First-principles data

| compound | space group | system | functional | remark | result |
|---|---|---|---|---|---|
| tetragonal As1 Au1 Cu2 Se4 | I-42m | holes | r²SCAN+SOC | The undoped crystal's own electrons and holes change the coefficient by 10 μV/K or more up to 10²¹ per cm³ at 300 K, up to 10²¹ at 600 K and up to 10²¹ at 900 K, and the second set's often at heavier doping and lower temperature too. Those values hang on the overlap, and on giving electrons and holes the same relaxation time. r2SCAN can close a real gap | thermopower S with 1e+18 carriers/cm³ at 900 K 42 μV K⁻¹; thermopower S with 1e+19 carriers/cm³ at 900 K 42 μV K⁻¹; thermopower S with 1e+20 carriers/cm³ at 900 K 47 μV K⁻¹; thermopower S with 1e+21 carriers/cm³ at 900 K 72 μV K⁻¹ |
| triclinic As1 S1 Si1 | P-1 | holes | r²SCAN+SOC | - | thermopower S with 1e+18 carriers/cm³ at 900 K 681 μV K⁻¹; thermopower S with 1e+19 carriers/cm³ at 900 K 484 μV K⁻¹; thermopower S with 1e+20 carriers/cm³ at 900 K 288 μV K⁻¹; thermopower S with 1e+21 carriers/cm³ at 900 K 109 μV K⁻¹ |
| orthorhombic MgGeN2 | Pna21 | holes | r²SCAN+SOC | - | thermopower S with 1e+18 carriers/cm³ at 900 K 781 μV K⁻¹; thermopower S with 1e+19 carriers/cm³ at 900 K 582 μV K⁻¹; thermopower S with 1e+20 carriers/cm³ at 900 K 387 μV K⁻¹; thermopower S with 1e+21 carriers/cm³ at 900 K 208 μV K⁻¹ |
| Sr2ZnSbP | P21/m | holes | HSE06+SOC | - | thermopower S with 1e+18 carriers/cm³ at 900 K 486 μV K⁻¹; thermopower S with 1e+19 carriers/cm³ at 900 K 313 μV K⁻¹; thermopower S with 1e+20 carriers/cm³ at 900 K 142 μV K⁻¹ |
| K4BeAs2 | R-3m | holes | HSE06+SOC | The holes are so heavy that they may hop rather than move in bands, which the calculation assumes | thermopower S with 1e+18 carriers/cm³ at 900 K 820 μV K⁻¹; thermopower S with 1e+19 carriers/cm³ at 900 K 627 μV K⁻¹; thermopower S with 1e+20 carriers/cm³ at 900 K 428 μV K⁻¹; thermopower S with 1e+21 carriers/cm³ at 900 K 225 μV K⁻¹ |
| trigonal O8 Re2 Zn1 | P-3m1 | electrons | r²SCAN+SOC | The electrons are so heavy that they may hop rather than move in bands, which the calculation assumes | thermopower S with 1e+18 carriers/cm³ at 900 K -852 μV K⁻¹; thermopower S with 1e+19 carriers/cm³ at 900 K -654 μV K⁻¹; thermopower S with 1e+20 carriers/cm³ at 900 K -455 μV K⁻¹; thermopower S with 1e+21 carriers/cm³ at 900 K -257 μV K⁻¹ |
| CdSb-type ZnAs | - | holes | HSE06+SOC | - | thermopower S with 1e+18 carriers/cm³ at 900 K 456 μV K⁻¹; thermopower S with 1e+19 carriers/cm³ at 900 K 363 μV K⁻¹; thermopower S with 1e+20 carriers/cm³ at 900 K 180 μV K⁻¹; thermopower S with 1e+21 carriers/cm³ at 900 K 67 μV K⁻¹ |
| orthorhombic C<sub>2</sub>H<sub>6</sub>KN<sub>4</sub>O<sub>4</sub>P | Fdd2 | electrons | r²SCAN+SOC | The electrons are so heavy that they may hop rather than move in bands, which the calculation assumes | thermopower S with 1e+18 carriers/cm³ at 900 K -853 μV K⁻¹; thermopower S with 1e+19 carriers/cm³ at 900 K -654 μV K⁻¹; thermopower S with 1e+20 carriers/cm³ at 900 K -456 μV K⁻¹; thermopower S with 1e+21 carriers/cm³ at 900 K -256 μV K⁻¹ |
| trigonal C2 Cs2 Pd1 | P-3m1 | electrons | r²SCAN+SOC | - | thermopower S with 1e+18 carriers/cm³ at 900 K -723 μV K⁻¹; thermopower S with 1e+19 carriers/cm³ at 900 K -525 μV K⁻¹; thermopower S with 1e+20 carriers/cm³ at 900 K -330 μV K⁻¹; thermopower S with 1e+21 carriers/cm³ at 900 K -148 μV K⁻¹ |
| monoclinic Ge1 O6 Se2 | P2<sub>1</sub>/c | electrons | HSE06+SOC | - | thermopower S with 1e+18 carriers/cm³ at 900 K -645 μV K⁻¹; thermopower S with 1e+19 carriers/cm³ at 900 K -447 μV K⁻¹; thermopower S with 1e+20 carriers/cm³ at 900 K -256 μV K⁻¹; thermopower S with 1e+21 carriers/cm³ at 900 K -108 μV K⁻¹ |
| tetragonal Ge1 P4 Sn1 Zn2 | I-4 | holes | HSE06+SOC | - | thermopower S with 1e+18 carriers/cm³ at 900 K 678 μV K⁻¹; thermopower S with 1e+19 carriers/cm³ at 900 K 480 μV K⁻¹; thermopower S with 1e+20 carriers/cm³ at 900 K 286 μV K⁻¹; thermopower S with 1e+21 carriers/cm³ at 900 K 115 μV K⁻¹ |
| orthorhombic Ge1 Ir1 Sc1 | Pnma | holes | HSE06+SOC | - | thermopower S with 1e+18 carriers/cm³ at 900 K 16 μV K⁻¹; thermopower S with 1e+19 carriers/cm³ at 900 K 18 μV K⁻¹; thermopower S with 1e+20 carriers/cm³ at 900 K 32 μV K⁻¹; thermopower S with 1e+21 carriers/cm³ at 900 K 75 μV K⁻¹ |